Simulation summary

Compound	Space group	Method	Energy above hull [meV/atom]	Cohesive energy [eV/atom]	States at Fermi level [per eV per atom]	Unenhanced Sommerfeld coefficient [mJ/(mol K²)]	Density [g/cm³]	Formation energy with spin-orbit coupling [eV/atom]
Li15Au4	No. 220	r2SCAN meta-GGA	0.0	2.31	0.27	12.3	4.76	-0.347